DFT results

r2SCAN meta-GGA predicts that NaAuPb in Imm2 has a density of 9.24 g/cm³, a cohesive energy of 2.73 eV/atom and a states at Fermi level of 0.279 per eV per atom. GGA-PBE predicts that NaBe4As3 in R-3m has a density of 3.64 g/cm³, an energy above competing phases of 14 meV/atom and a cohesive energy of 3.31 eV/atom. r²SCAN+rVV10 predicts that sodium trichloromercurate (NaHgCl3) in Pnma has a density of 4.35 g/cm³, an energy above competing phases of 26 meV/atom and a cohesive energy of 2.50 eV/atom. r2SCAN meta-GGA gives Li2CdSb in Fm-3m a density of 5.32 g/cm³, an energy above competing phases of 110 meV/atom, a cohesive energy of 2.13 eV/atom and a states at Fermi level of 0.24 per eV per atom.